A neutral Cr vacancy in V4Cr in R-3m (35-atom cell) was studied in HSE06, where its electronic density of states near the Fermi level (within about 0.4 eV) equals 0.960 states/eV per atom.